Calculated properties

r2SCAN gives KSmP2S6 (space group P2_1) (remark: signs depend on the cell's orientation) an e14 coefficient of -0.05 C/m2, an e16 coefficient of 0.08 C/m2, an e21 coefficient of 0.17 C/m2, an e22 coefficient of 0.03 C/m2, an e23 coefficient of 0.04 C/m2 and an e25 coefficient of -0.07 C/m2.

r2SCAN gives InAl3(BO3)4 (space group R32) (remark: signs depend on the cell's orientation) an e11 coefficient of 0.40 C/m2 and an e14 coefficient of -0.11 C/m2.